Calculated properties

α-SnO, Va_{Sn}–Va_{Sn} complex by HSE06 hybrid DFT (remark: v_Sn–v_Sn(-4) may not be converged; shallow levels aren't counted) -> lowest stable charge state q_min -4 e
4H-SiC, C_{i}–P_{C} complex by HSE06 hybrid DFT (remark: shallow levels aren't counted) -> lowest stable charge state q_min -1 e
diamond cubic Si in Fd-3m, Ga on Si's site next to Sn on Si's site by HSE06 hybrid DFT (remark: shallow levels aren't counted) -> lowest stable charge state q_min -1 e